First-principles data

Within PBEsol, Si substituting for Al in MnFe2Al (space group I4/mmm) (1 in 8) (remark: doubtful: the moment doesn't fit the electron count, so bands are partly filled on this k-mesh) is found to have a total magnetization of the cell of 0.504 μ_B and a largest single-site spin moment (m_max) of 2.270 μ_B.